[RPBE] YCoAl [Pnma], (101) surface (remark: on (101), next to Co and Y): barrier to splitting adsorbed N2 in RPBE = 1.01 eV, transition-state energy for splitting N2 in RPBE = -0.07 eV, energy of N2's fragments side by side in RPBE = -0.79 eV